Simulation summary

cubic RbCdCl3 in Pm-3m / PET-OMAD-S (machine-learned potential) / unit cell volume 138.5 Å³ / number of atoms in the cell 5
InSbSe₂ in No. 166 / r2SCAN+rVV10 / unit cell volume (hexagonal axes, 12 atoms) 319.8 Å³
face-centered cubic Mg / optB88-vdW / unit cell volume (4 atoms) 91.13 Å³
Zr₂SSeTe₂ in No. 156 / r2SCAN+D3(BJ) / unit cell volume 163.8 Å³ / number of formula units Z 1 / volume per atom 27.30 Å³
Fe₂CoNi in No. 63 / GGA-PBEsol / unit cell volume 175.1 Å³ / number of atoms in the cell 16
Cd2SeTe in P3m1 / PET-MAD-S 1.6+D3(BJ) (machine-learned potential) / unit cell volume (4 atoms) 125.7 Å³ / volume per atom 31.44 Å³
Ti₂W₃N₅ in No. 187 / r²SCAN / unit cell volume (10 atoms) 99.58 Å³ / volume per atom 9.958 Å³
Cu₂MgGeSe₄ in No. 82 / B1WC / unit cell volume (Z = 2) 354.4 Å³
LaPdTe in P4/nmm / GGA-PBE / unit cell volume (Z = 2) 166.7 Å³
Ga₁₆RhSn₆SbO₄₀ in No. 1 / r2SCANh / unit cell volume (Z = 1) 755.2 Å³ / volume per atom 11.80 Å³
Gd₄Zn₃Si₅ in No. 187 / PBE+U / unit cell volume (Z = 1) 239.8 Å³
LiGeBO4 in I-4 / r²SCAN / unit cell volume (Z = 2) 139.7 Å³
MgAlSiN₃ in No. 4 / MS-B86bl / unit cell volume 128.8 Å³ / number of atoms in the cell 12
PtSn₄ in No. 125 / r²SCAN / unit cell volume (Z = 2) 240.3 Å³ / volume per atom 24.03 Å³
InGaAl₂Sb₄ in No. 16 / r²SCAN / unit cell volume 196.3 Å³ / number of formula units Z 1
Cs₂NaYbCl₆ in No. 225 / HSE / unit cell volume 1240 Å³ / number of atoms in the cell 40
RuAl2 in I4/mmm / GGA-PBEsol (remark: doubtful: it relaxed to a cell whose proportions differ from the given one's by over 8%) / unit cell volume 82.07 Å³ / number of atoms in the cell 6
IrB in No. 187 / SCAN / unit cell volume (Z = 1) 21.07 Å³
Pt₃AuInSn in No. 156 / HSE / unit cell volume (6 atoms) 104.1 Å³
Pr₄O₄(PO₄)Cl in No. 31 / r²SCAN / unit cell volume (Z = 2) 451.1 Å³
MgCdSe₂ in No. 59 / PET-OMat-S (machine-learned potential) / unit cell volume 179.2 Å³ / number of formula units Z 2 / volume per atom 22.40 Å³
Sc₂GeSe₅ in No. 1 / r2SCAN+rVV10 / unit cell volume (Z = 10) 1980 Å³
cubic BaF₂ / r²SCAN / unit cell volume (12 atoms) 238.2 Å³ / volume per atom 19.85 Å³
Ba₄Zn₆AlTlSn₈ in No. 121 / GGA-PBEsol / unit cell volume (40 atoms) 1028 Å³